Crystal; Space group; Method; Remark; Result
ZrTe₂ (zirconium ditelluride); Cmce, orthorhombic; PBE+D3(BJ); -; conventional cell volume (12 atoms) 355.0 Å³
CrSi₂P₄; R3m, rhombohedral; r²SCAN; -; volume of the conventional unit cell (hexagonal axes, 21 atoms) 394.6 Å³
Ba₂ZrHfO₆; P4/mmm, tetragonal; SevenNet-l3i5 (machine-learned potential); -; "unit-cell volume 151.3 Å³; number of formula units Z 1"
TiSnSe4; Pmc21; rVV10; -; unit cell volume (Z = 2) 303.0 Å³
Ti₂W₄CN₅; P3m1, trigonal; PBEsol; -; volume of the unit cell (12 atoms) 119.2 Å³
Zr₂BS MAX phase; -; PBE; -; unit cell volume (Z = 2) 132.0 Å³
V₂S₅ (vanadium pentasulfide); I4/mmm, tetragonal; PBEsol; -; conventional cell volume (14 atoms) 396.1 Å³
FeAl₁₅Ge₁₆O₄₈; P312, trigonal; r²SCAN; -; "unit-cell volume 937.6 Å³; number of atoms in the cell 80"
ZnIn₄As₄Se; R3m, rhombohedral; PBEsol; -; unit cell volume (hexagonal axes, 30 atoms) 814.8 Å³
LaFeGe₃; I4mm, tetragonal; r²SCAN; -; "cell volume V 192.3 Å³; number of formula units Z 2"
Ti₈CoPd₃; P4/mmm, tetragonal; r²SCAN; -; "unit cell volume 186.7 Å³; number of atoms in the cell 12; volume per atom 15.56 Å³"
NaNbO₂F₂; P2₁/c, monoclinic; r²SCAN; -; cell volume (24 atoms) 318.2 Å³
AlB₂N₃; R32, rhombohedral; PET-OMAD-S (machine-learned potential); -; cell volume V (hexagonal axes, Z = 6) 338.0 Å³
Al2SbAs; P-4m2; LDA; -; "cell volume 101.2 Å³; number of formula units Z 1; volume per atom 25.30 Å³"
Hf₂ZrNi₃PdAs₄; Cm, monoclinic; r²SCAN; -; "unit cell volume 393.9 Å³; number of formula units Z 2"
La₂S₂Se; Immm, orthorhombic; AM05; -; "unit cell volume (10 atoms) 328.5 Å³; volume per atom 32.85 Å³"
CaMgSi2P4; I-4; PET-OMat-S (machine-learned potential); -; "unit-cell volume (16 atoms) 343.4 Å³; volume per atom 21.46 Å³"
HfMn₂Cu₃; P4/mmm, tetragonal; HSE06; doubtful; "conventional cell volume (Z = 1) 92.67 Å³; volume per atom 15.45 Å³"
Zr₂VMoGa₂; P4̄m2, tetragonal; r²SCAN; -; unit cell volume (6 atoms) 104.5 Å³
La₂Ni₄Ga₃; Cmce, orthorhombic; r²SCAN; -; unit cell volume (36 atoms) 601.9 Å³
La₂CdRhO₆; P2₁/c, monoclinic; r²SCAN; -; "cell volume (20 atoms) 270.8 Å³; volume per atom 13.54 Å³"
Cd2Zn4S2TeSe3; C2; PET-OMat-S (machine-learned potential); -; "unit cell volume 544.5 Å³; number of atoms in the cell 24"
PbCuAsF; P4/nmm; r²SCAN; -; "unit cell volume (Z = 2) 144.3 Å³; volume per atom 18.03 Å³"
Ag₂H₂OTe; Pm, monoclinic; PBEsol; -; "conventional cell volume (Z = 1) 95.93 Å³; volume per atom 15.99 Å³"
In4NP2As; Pm; HSE06; -; unit cell volume (8 atoms) 186.7 Å³
BaSrI₄; Pmn2₁, orthorhombic; r2SCAN+rVV10; -; "volume of the conventional unit cell (12 atoms) 484.7 Å³; volume per atom 40.39 Å³"
WRuSiGe3; Amm2; PBEsol; -; "cell volume V 173.6 Å³; number of formula units Z 2"
NbTiN; P31m, trigonal; r²SCAN; -; "unit cell volume (Z = 3) 115.2 Å³; volume per atom 12.80 Å³"
BiMnO3; C2/c; PBE; -; "unit-cell volume 499.6 Å³; number of formula units Z 8"
TaNbCN; R3m, rhombohedral; PET-OMat-S (machine-learned potential); -; "volume of the conventional unit cell (hexagonal axes, Z = 3) 134.8 Å³; volume per atom 11.23 Å³"
Bi₂Se₃ (bismuth(III) selenide); P3̄m1, trigonal; r2SCAN+rVV10; -; conventional cell volume (Z = 1) 148.2 Å³
SmUN2; R-3m; r²SCAN; -; unit cell volume (hexagonal axes, Z = 6) 369.4 Å³